Computed values

HSE06 gives YTi2TaO8 (space group I-4m2) (using the LaTi2TaO8 cell parameters) a calculated E_g^dir of 4.169 eV.
r²SCAN predicts that MgTi2In2 (space group P4/mbm) has a V/N of 20.8 Å3/atom.
r²SCAN gives silver(I) orthoborate (space group R32) an optical reflectivity R at 450 nm of 17 %, an optical reflectivity R at 550 nm of 18 %, an optical reflectivity R at 633 nm of 21 % and an optical reflectivity R at 650 nm of 21 %.
r²SCAN gives Sr2Au4InSi3 (space group P-4m2) a ΔH_f of -0.52 eV/atom.
r²SCAN predicts that KVTeO5 (space group P2_1/c) has a first-neighbor distance r(V–O) of 1.63 Å, a first-neighbor distance r(Te–O) of 1.89 Å and a first-neighbor distance r(K–O) of 2.64 Å.
r²SCAN gives Ca5Ir19P12 (space group P-62m) a shear modulus of 77.6 GPa, a Young's modulus of 208 GPa, a Poisson's ratio ν of 0.34, a crystal density of 12.9 g/cm^3, a bulk modulus B of 217 GPa and an A^U of 0.05.
r²SCAN predicts that BaIrP (space group P2_13) has a first-neighbor distance r(Ir–P) of 2.33 Å and a first-neighbor distance r(Ba–Ir) of 3.07 Å.
r²SCAN+rVV10 predicts that CaSn2GeTe4 (space group P2/m) has a bulk modulus of 47 GPa.